Calculated properties

Within r2SCAN+rVV10, Na2InGaGe4N8 (P1) is found to have a cell volume V of 392.6 Å³ and a number of atoms in the cell of 32.

Within GGA-PBEsol, Pb2NbSnO6 (I4mm) is found to have a volume of the conventional unit cell (20 atoms) of 298.1 Å³.

In3GaN4 (P63mc) was studied in GGA-PBEsol, where its unit cell volume equals 229.8 Å³, its number of atoms in the cell equals 16 and its volume per atom equals 14.36 Å³.

TaSi (P213) was studied in HSE06, where its unit cell volume (8 atoms) equals 125.2 Å³.

Within r²SCAN, SnGeSeTe (R3m) is found to have a cell volume (hexagonal axes) of 338.8 Å³ and a number of formula units Z of 3.

Within LDA, Na2InGaTe4 (I-42m) is found to have a cell volume (16 atoms) of 546.0 Å³.

Co3Ni2Ag3 (Cmmm) was studied in N12, where its cell volume equals 207.1 Å³ and its number of atoms in the cell equals 16.

La3Mg2Pd6 (Im-3m) was studied in r²SCAN, where its unit cell volume equals 943.8 Å³ and its number of formula units Z equals 4.

IrPd (P-6m2) was studied in SCAN+rVV10, where its conventional cell volume (2 atoms) equals 28.11 Å³.

Mg2SnSe4 (I-42m) was studied in WC, where its cell volume V equals 393.2 Å³ and its number of formula units Z equals 2.

Within Stillinger-Weber (force field), Cd2HgS2Te (P3m1) is found to have a unit cell volume of 165.7 Å³ and a number of formula units Z of 1.

Cs3Tb2DyS6 (C2/m) was studied in r2SCAN+rVV10, where its volume of the unit cell (24 atoms) equals 689.5 Å³ and its volume per atom equals 28.73 Å³.

Within rev-vdW-DF2, Sb3Se3O2 (I4/mmm) is found to have a unit-cell volume of 680.1 Å³ and a number of formula units Z of 4.

LiS2 (Pa-3) was studied in WC, where its unit cell volume equals 214.0 Å³, its number of atoms in the cell equals 12 and its volume per atom equals 17.83 Å³.

Within GGA-PBEsol, PbSiAs2 (I-42d) is found to have a volume of the conventional unit cell (Z = 4) of 387.0 Å³.

Ir3Zn (P4/mmm) was studied in r²SCAN, where its unit cell volume equals 56.15 Å³ and its number of atoms in the cell equals 4.